First-principles data

Crystal  Space group  Functional  Result
Zr4SeS3  I4mm  HSE06  unit cell volume 294.4 Å³; number of formula units Z 2
TiGa12  Im-3, cubic  BEEF-vdW  unit cell volume (26 atoms) 474.5 Å³
Mn5SbFe2O12  Cm, monoclinic  PBE+U  unit cell volume 436.8 Å³; number of atoms in the cell 40
Ca2PtN2  I4/mmm, tetragonal  r²SCAN  unit cell volume 160.8 Å³; number of formula units Z 2; volume per atom 16.08 Å³
In5BN6  P31m, trigonal  LDA  unit cell volume (Z = 1) 155.3 Å³; volume per atom 12.94 Å³
Ge5Sn  Imm2  MACE-MPA-0 (machine-learned potential)  unit cell volume 301.3 Å³; number of formula units Z 2
Ba2MgGa4Al3  P-4m2, tetragonal  r²SCAN  unit cell volume 233.5 Å³; number of formula units Z 1
BaCuH3  Pm-3m, cubic  r²SCAN  unit cell volume (Z = 1) 59.75 Å³; volume per atom 11.95 Å³